compound; space group; case; method; maximum first-shell In–neighbour separation r_max [Å]; ΔV/V [%]
monoclinic Sn₂Pd₇InAu₂; Cm, No. 8; external pressure of 10 GPa; DFT-r2SCAN; 3.029; -5.801
orthorhombic indium orthovanadate; -; external pressure of 5 GPa; DFT-HSE06; 2.150; -5.485